Q: What does r2SCAN+rVV10 shifted to the HSE06 gap give for Ba₂ZnNpS₅ (space group Cmc2₁)?
A: The refractive index at long wavelengths is 2.30, the electronic permittivity is 5.27, the refractive index at 589 nm is 2.41, the birefringence at long wavelengths is 0.113, the birefringence at 589 nm is 0.154 and the onset of direct absorption at 1 per μm is 2.72 eV.